DFT (r2SCAN) predicts that YbCr4Al8 intermetallic in I4/mmm has a modulus of rigidity (G) of 80.7 GPa, a modulus of elasticity in tension of 186 GPa, a Poisson's ratio of 0.15, a ρ_calc of 4.69 g/cm3, a bulk modulus of 89.7 GPa and a universal elastic anisotropy index of 0.11.
hybrid DFT (HSE06) predicts that O 1s core electrons in FePO4-II has a BE relative to the VBM of 527.59 eV.
DFT (r2SCAN) predicts that SrMg5In7 in Imm2 has a modulus of rigidity (G) of 18.6 GPa, a modulus of elasticity in tension of 48.8 GPa, a Poisson's ratio of 0.31, a ρ_calc of 5.20 g/cm3, a bulk modulus of 42.2 GPa and a universal elastic anisotropy index of 0.15.
DFT (r2SCAN) gives Ba2SrAg in P4/mmm a ρλ figure of merit for basal-plane transport of 22.00 10⁻¹⁶ Ω m² and a bulk resistivity × MFP, c direction of 30.02 10⁻¹⁶ Ω m².
DFT (r2SCAN) predicts that the 193Ir Mössbauer spectrum of SrIr2GaSn in P4/nmm has a ⟨δ⟩ relative to Ir metal of -0.03 mm/s.
DFT (r2SCAN) gives MnRu5Ir6 intermetallic in Cmmm a ΔEf of -0.1 eV atom⁻¹.
hybrid DFT (HSE06) predicts that the calcium indium rhodium oxide Ca2InRh3O8 in R3m has a calculated smallest valence-to-conduction band separation at the same k-point of 2.07 eV and a calculated Eg^SOC of 2.08 eV.
GW (G0W0@r2SCAN) gives the copper oxide Cu2O3 in R-3c a quasi-particle pole strength at the valence band top of 0.64 and a CBM quasiparticle weight Z of 0.60.